First-principles data

- rock-salt PbSe (Fm-3m), at 2 GPa: PBEsol (remark: without LO-TO splitting) maximum zone-center phonon frequency (no LO-TO splitting) 68 1/cm [measured: PbSe (Fm-3m) at ambient pressure: zone-centre TO phonon = 5.4 meV (far-infrared reflection)]
- BaAg2As2 (I4/mmm), on the lattice of BaPd2As2: PBEsol (remark: without LO-TO splitting) maximum zone-center phonon frequency (no LO-TO splitting) 246 1/cm
- Sc2InAlN4 (R3m): PBEsol (remark: without LO-TO splitting) maximum zone-center phonon frequency (no LO-TO splitting) 675 1/cm
- TaW$_3$ (Pm$\bar{3}$m, no. 221): EAM (force field) (remark: without LO-TO splitting) maximum zone-center phonon frequency (no LO-TO splitting) 168 1/cm